{"formula": "Ba2CoCl6", "sg": "P21/c", "xc": "r2SCAN+U+rVV10", "largest sphere-integrated spin magnetisation [μ_B]": 2.66, "mean spin-splitting energy over the uppermost 1 eV of the occupied bands [eV]": 0.012, "avg. spin splitting (CBM to CBM + 1 eV) [eV]": 0.006, "energy by which the best altermagnetic configuration is favored over the best non-altermagnetic one [meV per magnetic atom]": -0.1}
{"formula": "monoclinic K₂HfCl₂F₄", "sg": "No. 12", "xc": "r2SCAN", "E above hull [meV atom⁻¹]": 44, "E_coh per atom [eV atom⁻¹]": 4.79, "ρ [g cm⁻³]": 3.64, "E_form (SOC) [eV atom⁻¹]": -3.213}
{"formula": "non-crystalline Al₂HfO₅", "case": "Cu-on-Hf substitution", "xc": "HSE06", "remark": "this method missed its lab check; a learned potential made the glass; often inside a band", "spread (1σ) across sites of the vertical defect level above Ev for charge -2 to -3 [eV]": 0.33}
{"formula": "monoclinic InSbSe", "sg": "No. 8", "case": "at a temperature of 600 K", "xc": "r2SCAN+rVV10", "median mean free path of heat-carrying phonons [nm]": 23, "median group speed of heat-conducting phonon modes [km s⁻¹]": 1.6, "median τph (heat carriers) [ps]": 13}
{"formula": "1T-ZrS₂", "case": "Nb-on-Zr substitution", "xc": "r2SCAN+rVV10 with HSE06 band edges", "zero-phonon line (ZPL) for hole capture at q = 0 [eV]": 1.12, "Franck–Condon relaxation energy on hole trapping by the 0 charge state [eV]": 0.30, "average phonon energy for hole capture in charge state 0 [meV]": 35, "lower bound on the electron–phonon coupling strength (Huang–Rhys S) for hole capture at defect charge 0": 8.7, "classical NMP hole-capture barrier (initial charge state 0) [eV]": 0.54, "free-to-bound emission peak (radiative hole capture, initial q = 0) [eV]": 0.81}
{"formula": "cubic TiTaNb₂", "sg": "No. 216", "case": "in the unit cell of TiTaW₂", "xc": "r2SCAN+SOC", "DOS near EF (about ±0.2 eV) [states/eV per atom]": 1.590, "average vF [10⁵ m/s]": 4.434}
{"formula": "Pb2SnS2Te", "sg": "P-3m1", "case": "+2.4% uniaxial strain along [0001]", "xc": "HSE06", "cell volume per atom [Å^3/atom]": 28.5}
{"formula": "ZrCuGe2", "sg": "P4/nmm", "xc": "r2SCAN", "remark": "without LO-TO splitting", "ω_max(Γ) [cm⁻¹]": 246}
{"formula": "rhombohedral LuH₂I", "sg": "No. 166", "xc": "r2SCAN+D3(BJ)", "remark": "doubtful", "softest optical mode frequency at q = 0 (negative if unstable) [cm⁻¹]": 38.22}
{"formula": "monoclinic SnSeO₅", "sg": "No. 15", "xc": "r2SCAN", "shortest center-to-vertex distance in the Sn coordination polyhedron [Å]": 1.933, "maximum first-shell Sn–neighbour separation r_max [Å]": 2.150}
{"formula": "tetragonal TlNdMo₂O₈", "sg": "No. 126", "xc": "r2SCAN", "Pugh ratio (K/G)": 1.82, "longitudinal sound velocity [km s⁻¹]": 3.95, "vt [km s⁻¹]": 2.22, "mean sound velocity vm [km s⁻¹]": 2.48, "TD [K]": 294, "amorphous limit of the lattice thermal conductivity [W m-1 K-1]": 0.74}
{"formula": "rhombohedral RhPt₃Al₄", "sg": "No. 146", "xc": "r2SCAN", "E_f [eV atom⁻¹]": -1.07}
{"formula": "monolayer arsenene on VSe2", "xc": "r2SCAN+rVV10", "rigid work of separation [J/m²]": 0.266, "interfacial spacing [Å]": 3.42, "contact work function [eV]": 5.19, "vacuum level shift on adding the 2D layer [eV]": -0.261}
{"formula": "tetragonal CdZnTe₂(100) [zincblende (110)] on a tetragonal HgCdTe₂(100) [zincblende (110)] substrate, coincidence cell 3", "xc": "r2SCAN+rVV10", "remark": "not checked against measurements", "band offset VBM(CdZnTe₂) − VBM(HgCdTe₂) [eV]": -0.12, "band offset CBM(CdZnTe₂) − CBM(HgCdTe₂) [eV]": 0.95}
{"formula": "cubic BiRhS", "sg": "No. 198", "xc": "r2SCAN + SOC", "remark": "The undoped crystal's own electrons and holes change the coefficient by 10 μV/K or more up to 10¹⁹ per cm³ at 600 K and up to 10²⁰ at 900 K, and the second set's often at heavier doping and lower temperature too. Those values hang on the gap, and on giving electrons and holes the same relaxation time. r2SCAN usually makes a gap too narrow. HSE06 gives these bands a gap of 0.74 eV", "intrinsic thermopower at 300 K [uV/K]": 368, "intrinsic thermopower at 600 K [uV/K]": 184, "intrinsic thermopower at 900 K [uV/K]": 104}
{"formula": "rhombohedral Ba₄Nb₂TeO₁₂", "sg": "No. 160", "case": "O interstitial, growth conditions most conducive to defect formation", "xc": "r2SCAN with HSE06 band edges", "remark": "further charges may be stable", "defect formation energy with EF halfway between the VBM and CBM [eV]": 2.50}
{"formula": "ZrTaC2", "sg": "R-3m", "xc": "r2SCAN", "cell volume per atom [Å^3/atom]": 12.0}
{"formula": "monoclinic GeO₂", "sg": "No. 14", "xc": "HSE06", "softest optical mode frequency at q = 0 (negative if unstable) [cm⁻¹]": 28.60}
{"formula": "monoclinic HfO2", "sg": "P21/c", "case": "vacancy of Hf next to a vacancy of O", "xc": "PBE0", "remark": "v_Hf–v_O(-4) may not be converged; v_Hf(-4) may not be converged", "binding energy Eb for V(Hf)⁴⁻ + V(O)⁰ → (V(Hf)-V(O))⁴⁻ (positive = bound) [eV]": 0.32}
{"formula": "CuInGeS4", "sg": "I-4", "xc": "DD-r2SCANH with spin-orbit coupling", "computed VBM–CBM gap [eV]": 2.62}
{"formula": "trigonal SrY₂Se₃", "sg": "No. 164", "xc": "r2SCAN", "superconducting Tc (mu* = 0.10) [K]": 1.3, "superconducting Tc (mu* = 0.16) [K]": 0.36}
{"formula": "trigonal Ti₃O", "sg": "No. 149", "case": "at a temperature of 600 K", "xc": "r2SCAN", "remark": "metallic, and in good metals electrons carry most of the heat; the lattice part leaves out scattering by electrons, so may be too high", "phonon thermal conductivity [W m-1 K-1]": 7.7, "κL (isotopically pure) [W m-1 K-1]": 7.8, "phonon thermal conductivity κph in grains of size 100 nm [W m-1 K-1]": 5.9, "phonon thermal diffusivity [mm²/s]": 2.6, "constant-volume heat capacity [MJ/(m³ K)]": 2.93, "heat-capacity-weighted anharmonic linewidth-to-frequency ratio in percent": 1.4}
{"formula": "trigonal ordered AlAs₀.₂₅Sb₀.₇₅", "sg": "No. 156", "case": "neutral Sb vacancy (site 2 of 3), 72-atom simulation cell", "xc": "B3LYP", "remark": "doubtful", "computed largest eigenvalue gap in the neighborhood of the Fermi level [eV]": 0.642, "computed gap between the highest occupied and lowest unoccupied levels [eV]": 0.642, "total spin magnetic moment of the cell [μ_B]": 1}
{"formula": "trigonal HfTi₂S₆", "sg": "No. 162", "xc": "r2SCAN+rVV10 shifted to the HSE06 gap", "computed absorption threshold measured from the band-gap energy [eV]": 0.55, "lowest photon energy with direct absorption coefficient α_dir ≥ 10 μm⁻¹ [eV]": 1.69, "direct absorption coefficient at 589 nm [per μm]": 24, "ideal solar cell efficiency for a 0.5 μm thick absorber with direct absorption only [%]": 17.3}
{"formula": "cubic Zn₄P₆ON₁₂", "sg": "No. 217", "case": "Zn vacancy", "xc": "r2SCAN with HSE06 band edges", "emission bandwidth at 300 K for electron capture by a center of charge -1 [eV]": 0.67}
{"formula": "vertical PdSe₂/ZrNI heterostructure of monolayers", "xc": "HSE06 with r2SCAN's spin-orbit shift", "computed band gap Eg of ZrNI [eV]": 1.17, "computed band gap Eg of PdSe₂ [eV]": 2.25}
{"formula": "Ta2CrAl3", "sg": "R-3m", "xc": "r2SCAN", "magnetic moment per atom [μB per atom]": 0.00}
{"formula": "monoclinic CaAl₂TiO₆", "sg": "No. 15", "case": "hole carriers", "xc": "r2SCAN + SOC", "remark": "The holes are so heavy that they may hop rather than move in bands, which the calculation assumes", "maximum power factor per unit relaxation time (PF/τ) at 300 K [×10¹⁰ W/(m K² s)]": 6.2, "maximum power factor per unit relaxation time (PF/τ) at 600 K [×10¹⁰ W/(m K² s)]": 7.1, "maximum power factor per unit relaxation time (PF/τ) at 900 K [×10¹⁰ W/(m K² s)]": 7.9}
{"formula": "HfTiSe4", "sg": "P2/m", "xc": "r2SCAN+rVV10", "B0 [GPa]": 36}
{"formula": "triclinic AgAu₁₂In₆", "sg": "No. 2", "xc": "r2SCAN", "E_f [eV atom⁻¹]": -0.14}
{"formula": "tetragonal Sr₄GeP₄", "sg": "No. 137", "xc": "r2SCAN and r2SCAN+rVV10", "high-frequency relative permittivity": 7.78, "vibrational part of the static dielectric constant": 7.97, "refr. index": 2.79, "double refraction": 0.048, "optical reflectivity at photon energies below Eg": 0.223, "electronic polarizability [Å³ per formula unit]": 40.3}
{"formula": "monoclinic CuInTeS", "sg": "No. 9", "xc": "optB88-vdW", "remark": "doubtful: the gap is so narrow that the bands may be inverted", "effective mass of electrons [m₀]": 0.05}